Simulation summary

Ba2ZnBiN (space group P2_1/m) was studied in r2SCAN+rVV10, where its calculated VBM–CBM gap equals 0.47 eV. CsBiHgTe3 (space group Cmcm) was studied in r2SCAN+rVV10, where its D_calc equals 6.87 g/cm^3, its formation energy ΔEcp relative to the most competing phases equals -19 meV per atom and its cohesive energy of the solid equals 2.51 eV per atom. Within DFT-PBEsol, A15 Nb3Sn (space group Pm-3n) is found to have a magnetization M of 0.00 Bohr magnetons per atom. PdUO4 (space group I4/mmm) was studied in r2SCAN+rVV10, where its volume per atom equals 13.1 Å^3/atom. Within r2SCAN+rVV10, SbSiI7 (space group P-3) is found to have a D_calc of 4.46 g/cm^3, a formation energy ΔEcp relative to the most competing phases of 22 meV per atom and a cohesive energy of the solid of 2.34 eV per atom. NaSbO2 (space group C2/c) was studied in DFT-r2SCAN, where its magnetization M equals 0.00 Bohr magnetons per atom. CsCoFeO4 (space group I-4) was studied in DFT-r2SCAN, where its D_calc equals 3.75 g/cm^3, its formation energy ΔEcp relative to the most competing phases equals 27 meV per atom and its cohesive energy of the solid equals 4.59 eV per atom. NbRuSi2 (space group I-4m2) was studied in DFT-PBE, where its electronic density of states near the Fermi level (within about 0.2 eV) equals 0.789 states/eV per atom and its average Fermi velocity equals 3.809 10⁵ m/s. LiCr2O4 (space group Pmc21) was studied in r2SCAN+U, where its formation energy ΔEcp relative to the most competing phases equals 11 meV per atom. Rb2LiAlF6 (space group Fm-3m) was studied in DFT-r2SCAN, where its volume per atom equals 13.2 Å^3/atom. Within r2SCAN+rVV10, GaOF (space group Pmmn) is found to have a magnetization M of 0.00 Bohr magnetons per atom. LiCuSb (space group F-43m) was studied in r2SCAN with the coupling to phonons, where its electronic specific heat coefficient γ calculated with r2SCAN equals 3.50 mJ/(mol K²). Within the learned potential PET-MAD, at its own relaxed structure and not DFT's, Hf2W2SiH5 (space group P4/nmm) is found to have a mean atomic volume of the MLFF-optimized structure of 9.79 Å^3/atom, a MLIP formation energy (MLIP-relaxed structures) of -0.322 eV per atom and a ΔE_MLIP vs. competing phases (all phases MLIP-relaxed) of 69 meV per atom. (NH4)3Si4H8Cl3 (space group P2) was studied in the Bethe-Salpeter equation (on r2SCAN's bands), where its BSE-calculated electron–hole binding energy of the lowest-lying spin-singlet exciton equals 0.905 eV, its energy of the first bright exciton relative to the lowest singlet exciton equals 30 meV, its energy of the first non-dark singlet exciton relative to the lowest singlet equals 30 meV, its total oscillator strength per unit volume of the lowest-energy bright exciton equals 4.70 per nm³ and its polarization-maximized oscillator strength of the lowest bright excitonic transition equals 14.1 per nm³. Within PBE+D3(BJ), ordered In0.5Ga0.5Se (space group R3m) is found to have a hole effective mass (harmonic mean over directions) of 0.120 mₑ. SbAs3Se6 (space group P1) was studied in r2SCAN+D4, where its D_calc equals 4.99 g/cm^3 and its formation energy ΔEcp relative to the most competing phases equals 9 meV per atom. ordered K0.5Li1.5Se (space group P-3m1) was studied in r2SCAN+rVV10, where its min. optical phonon freq. equals 92 cm-1, its max. Gamma-point phonon frequency (incl. LO/TO splitting) equals 428 cm-1 and its total hyperbolic bandwidth equals 200 cm-1. Hf4B4Bi3 (space group P3m1) (non-spin-polarized) was studied in r2SCAN+rVV10, where its enthalpy of formation equals -0.61 eV per atom. PtAl2O4H (space group R-3m) was studied in DFT-PBE, where its D_calc equals 7.04 g/cm^3, its formation energy ΔEcp relative to the most competing phases equals 20 meV per atom, its cohesive energy of the solid equals 5.50 eV per atom and its electronic density of states at the Fermi level N(EF) equals 0.07 per eV per atom. Ba2LuO3F (space group P4/nmm) was studied in HSEsol, where its magnetization M equals 0.00 Bohr magnetons per atom. Mg2Si (space group Fm-3m) (uniaxial [001] strain of +3%) was studied in PBEsol on HSE06 bands + SOC, where its spherically averaged electron mobility μn (300 K) equals 451.5 cm2/V·s, its longitudinal electron mobility (parallel to stress, 300 K) equals 528.5 cm2/V·s, its μn (⊥ stress, avg., 300 K) equals 413.1 cm2/V·s, its orientation-averaged mobility of holes at room temperature equals 216.2 cm2/V·s, its hole mobility along the stress direction at room temperature equals 193.0 cm2/V·s and its mean hole mobility transverse to the applied stress at room temperature equals 227.8 cm2/V·s. Experimentally, unstrained Mg2Si (Fm-3m) has an electron mobility of 400 cm²/(V s) (298 K). Experimentally, unstrained Mg2Si (antifluorite, Fm-3m) has a hole mobility of 70 cm²/(V s) (298 K). ordered Hf1.5Zr1.5CN (space group R3) (superlattice period 1 + 1) was studied in PET-OMat-S (machine-learned potential), where its bulk modulus K equals 184 GPa. Within rev-vdW-DF2, a 2D slab of ordered Sn0.5Ge0.5S0.5Se0.5 (space group Pmc2_1) (thickness 1 layer) is found to have an energy of cleavage of 0.53 J/m2. IrCuAl2 (space group P4/mmm) was studied in DFT-PBE, where its electronic density of states near the Fermi level (within about 0.2 eV) equals 0.276 states/eV per atom and its average Fermi velocity equals 7.049 10⁵ m/s.